[r²SCAN] dinickel silicide (Ni2Si) (P-62m, #189): unit-cell volume (Z = 3) = 96.30 Å³, volume per atom = 10.70 Å³
[r²SCAN] Fe32AsSe8S23 (Cm, #8): unit-cell volume (Z = 2) = 2588 Å³
[rev-vdW-DF2] BiSnO2I (I4mm, #107): unit-cell volume = 220.1 Å³, number of atoms in the cell = 10
[r²SCAN] AcMnTeO6 (P312): unit-cell volume (Z = 1) = 127.4 Å³
[r²SCAN] Eu4Sb2O (I4/mmm): unit-cell volume = 396.5 Å³, number of atoms in the cell = 14
[rev-vdW-DF2] Al4PBi2Sb (Pmm2, #25): unit-cell volume = 232.8 Å³, number of formula units Z = 1
[HSE06+D3] BiCmBr6 (R3): unit-cell volume (hexagonal axes, 24 atoms) = 803.5 Å³, volume per atom = 33.48 Å³
[GFN1-xTB (tight binding)] GeSi5 (P3m1): unit-cell volume = 134.0 Å³, number of formula units Z = 1
[r²SCAN] PrAuSi (P63/mmc): unit-cell volume (6 atoms) = 136.0 Å³
[r²SCAN] D022 NbPd3 (I4/mmm): unit-cell volume = 122.2 Å³, number of formula units Z = 2, volume per atom = 15.27 Å³
[PET-OMat-S+D3(BJ) (machine-learned potential)] C2H2N4O12 (P2_1/c, #14): unit-cell volume (Z = 2) = 481.5 Å³
[PBEsol] BiSbTe (P3m1, #156): unit-cell volume = 291.6 Å³, number of formula units Z = 3
[r²SCAN] Au2YCaSi2 (P-6m2, #187): unit-cell volume = 126.4 Å³, number of formula units Z = 1, volume per atom = 21.07 Å³
[LDA] Hf2InN2 (P2/m): unit-cell volume = 154.4 Å³, number of formula units Z = 2
[PBE] magnesium hafnate (MgHfO3) (I4/mcm, #140): unit-cell volume = 248.2 Å³, number of atoms in the cell = 20
[SevenNet-0 (machine-learned potential)] Cr3Si-type PtNb3: unit-cell volume = 141.2 Å³, number of atoms in the cell = 8
[PET-MAD-S 1.6 (machine-learned potential)] PtZn2 (I4/mmm): unit-cell volume = 86.88 Å³, number of formula units Z = 2
[r²SCAN+rVV10] Tl2SnF6 (Fm-3m): unit-cell volume = 623.9 Å³, number of atoms in the cell = 36
[r²SCAN+U] Hf7Cr8CoF48 (P-1, #2): unit-cell volume = 959.4 Å³, number of formula units Z = 1, volume per atom = 14.99 Å³
[r²SCAN] Rh15Y16As (Fm-3m, #225): unit-cell volume = 2577 Å³, number of formula units Z = 4
[PBEsol] Ag2ZnGeSSe3 (Cm): unit-cell volume (Z = 2) = 373.6 Å³
[PET-OMAD-S+D3(BJ) (machine-learned potential)] CdBrI (P-4m2): unit-cell volume (6 atoms) = 201.1 Å³, volume per atom = 33.52 Å³
[PET-OMat-S (machine-learned potential)] Ti2ZrHf3N6 (Pm, #6): unit-cell volume (Z = 1) = 133.6 Å³
[vdW-DF-C09] HgO (P3221): unit-cell volume = 89.47 Å³, number of formula units Z = 3
[r²SCAN+rVV10] LuTeI (Cmcm): unit-cell volume (Z = 4) = 463.1 Å³
[r²SCAN+rVV10] NiAs-type CrTe (P63/mmc): unit-cell volume = 93.52 Å³, number of atoms in the cell = 4
[BEEF-vdW] Li2CaTiO4 (I-42m): unit-cell volume = 187.6 Å³, number of atoms in the cell = 16, volume per atom = 11.73 Å³
[r²SCAN+rVV10] Sc3LiS4 (R-3m, #166): unit-cell volume (hexagonal axes, Z = 3) = 421.7 Å³
[r²SCAN+rVV10] ordered AlSb0.5P0.5 (R3m, #160): unit-cell volume (hexagonal axes, 12 atoms) = 294.7 Å³
[r²SCAN] MnPdRhFe (I-4m2, #119) (remark: doubtful: it relaxed to a cell whose proportions differ from the given one's by over 8%): unit-cell volume = 111.9 Å³, number of atoms in the cell = 8
[r²SCAN+rVV10] SiGe (P3m1): unit-cell volume = 127.4 Å³, number of formula units Z = 3
[PW91] ScYP2 (P4/mmm, #123): unit-cell volume = 83.37 Å³, number of formula units Z = 1